Simulation summary

- ScRuZn5 in P4/mmm: DFT-PBEsol near-Fermi-level density of states (DOS, window half-width ≈ 0.2 eV) 0.599 states/eV per atom, Voigt–Reuss–Hill shear modulus 27.32 GPa, polycrystalline Young's modulus (Hill) 74.88 GPa, elastic constant C11 163.0 GPa, elastic constant C12 34.62 GPa, elastic constant C13 88.98 GPa
- rhombohedral Tl3TeO3F3 in R3, No. 146, In replacing Tl (next to 3 F and 3 O), on 1 of 9 sublattice sites: DFT-r2SCAN (remark: doubtful) substitutional energy 0.01 eV
- monoclinic ScSeS(110) surface in C2/m, No. 12, film thickness 14.5 Å: r²SCAN+SOC surface ionization potential (IP) 4.42 eV
- monoclinic BiSbS3 in C2/m, No. 12: DFT-HSE06 computed band gap E_g 1.18 eV
- monoclinic Ca2LaRuO6 in Pc, No. 7, calculated at 600 K: DFT-r2SCAN phonon frequency below which 50% of the heat is carried 51 cm-1, phonon frequency below which 90% of the heat is carried 264 cm-1
- MgSnZn2O4 in Pmm2: B1WC computed band gap E_g 2.20 eV
- trigonal sodium hexafluorostannate(IV) in P-31m, No. 162: SevenNet-0 (machine-learned potential) volume 14.4 Å^3/atom
- rhombohedral CaMgIn4S8 in R3m, No. 160: DFT-r2SCAN single-axis rms displacement u_rms (Ca, 0 K) 0.054 Å, single-axis rms displacement u_rms (Mg, 0 K) 0.063 Å, single-axis rms displacement u_rms (In, 0 K) 0.043 Å, single-axis rms displacement u_rms (S, 0 K) 0.054 Å
- trigonal Sr6N3BrF2 in P-3m1, No. 164: DFT-HSE06 computed E_g^dir 2.74 eV, computed E_g (with SOC) 2.60 eV
- orthorhombic NaGaTe3 in Pnma, No. 62: DFT-HSE06 computed band gap E_g 1.39 eV
- monoclinic LaMgFeSnO6 in Pc, No. 7: r²SCAN+U ΔH_f -2.51 eV per atom
- rock-salt EuS in Fm-3m: rVV10 incompressibility 58 GPa [observed: bulk modulus 60 GPa]